formula, space group, theory, result
Fe₈GaGe₂, #71, DFT-r2SCAN, volume of the conventional unit cell 282.5 Å³; number of atoms in the cell 22; volume per atom 12.84 Å³
GaPd₂Zr, #225, "PET-MAD (a learned potential that was trained on r2SCAN), at its own relaxed structure and not DFT's", volume of the conventional unit cell (16 atoms) 262.7 Å³; volume per atom 16.42 Å³
Cs2KAlF6, P-1, DFT-r2SCAN, volume of the conventional unit cell (Z = 2) 364.0 Å³
Ba₂LaO₆Ru, #2, LAK, volume of the conventional unit cell 161.8 Å³; number of atoms in the cell 10
AlO(HNO₃)₁₃(XeF₂)₁₆(NO₃)₂(OH)·H₂O, #8, r2SCAN+D4, volume of the conventional unit cell 3789 Å³; number of atoms in the cell 256
BaO₄₈Pb₁₄SnTi₁₆, #99, DFT-r2SCAN, volume of the conventional unit cell 1062 Å³; number of formula units Z 1
fcc Ti, -, DFT-r2SCAN, volume of the conventional unit cell (4 atoms) 69.84 Å³
In₃Ti₂Zr₃, #193, DFT-r2SCAN, volume of the conventional unit cell (16 atoms) 341.4 Å³; volume per atom 21.34 Å³
CuPd₃, #139, PET-MAD-S 1.6 (machine-learned potential), volume of the conventional unit cell 113.3 Å³; number of atoms in the cell 8
TiMo3W2PtAl, Pm, EAM (force field), volume of the conventional unit cell 132.4 Å³; number of formula units Z 1; volume per atom 16.55 Å³
CsI₄MgRb, #63, vdW-DF2, volume of the conventional unit cell (Z = 4) 1317 Å³
O₄SiTi, #216, DFT-r2SCAN, volume of the conventional unit cell 493.2 Å³; number of formula units Z 4; volume per atom 20.55 Å³